Computed values

* orthorhombic perovskite BaHfS3: GGA-PBEsol cell volume V (Z = 4) 476.0 Å³, volume per atom 23.80 Å³
* orthorhombic Ti2ZnN [Cmcm]: revTPSS cell volume V (16 atoms) 199.2 Å³, volume per atom 12.45 Å³
* trigonal Co9H7 [P-31m]: r²SCAN cell volume V 115.4 Å³, number of atoms in the cell 16, volume per atom 7.210 Å³
* VGaO3 [R32]: PET-OMat-S (machine-learned potential) cell volume V (hexagonal axes, Z = 6) 313.2 Å³, volume per atom 10.44 Å³